Calculated properties

Within r²SCAN+rVV10, Cs₂RbSbBr₆ in P2₁/c is found to have a Rb quadrupolar coupling constant CQ (absolute value) of 4.67 MHz, a maximum rubidium nuclear quadrupole resonance (NQR) frequency of 2.60 MHz, a main component Vzz of the EFG tensor at Sb of -1.12 ×10²¹ V/m², a ηQ(Sb) of 0.82, a Sb quadrupolar coupling constant CQ (absolute value) of 14.7 MHz and a maximum antimony nuclear quadrupole resonance (NQR) frequency of 4.01 MHz.

crystalline Mo₃HfN₄/HfO₂, interfacial oxygen 4.5 nm⁻² was studied in r²SCAN with HSE06 band edges (remark: a learned potential made the glass; doubtful), where its p-type Schottky barrier equals 3.077 eV.

NpSe₂I₁₂ in R-3m was studied in r²SCAN+rVV10, where its average net Bader charge per Np atom equals 1.90 e, its average net Bader charge per Se atom equals 0.06 e and its average net Bader charge per I atom equals -0.17 e.

Within r2SCAN, CeAu4Si2 in Cmmm is found to have a d ln M/d ln V of 0.58 and a hydrostatic bulk modulus of 115 GPa.

C₁₄H₁₂Br₂S₃ in P2₁2₁2 was studied in r²SCAN+rVV10 shifted to the HSE06 gap, where its refractive index at 589 nm for light polarized along a equals 1.92, its refractive index along the b axis at 589 nm equals 2.02 and its refractive index along the c axis at 589 nm equals 1.81.

Within r2SCAN, a chemically disordered alloy of Sr₂Ru₀.₂₆₇Rh₀.₇₃₃O₄ in I4/mmm is found to have a volume of 13.7 A^3/atom.

Within r²SCAN shifted to the HSE06 gap+SOC, Ba2AuBi in Fm-3m is found to have a static index of refraction (electronic only) of 4.45, a high-frequency dielectric constant ε∞ of 19.8, a real refractive index (589 nm) of 3.38, a direct absorption onset at α = 1 μm⁻¹ of 0.85 eV, a theoretical offset of the absorption onset above the band gap of 0.29 eV and a direct absorption onset at α = 10 μm⁻¹ of 1.00 eV.

RbVF₄·2H₂O in C2/c was studied in r²SCAN+U, where its electron DOS effective mass equals 34 m_0, its effective density of states in the conduction band at 300 K equals 4.9e+21 cm^-3, its ΔE to next CB (same spin) equals 0.00 eV, its energy distance to the bottom of the conduction band of opposite spin equals 1.25 eV, its hole DOS mass mdh equals 24 m_0 and its effective DOS Nv (T = 300 K) equals 3e+21 cm^-3.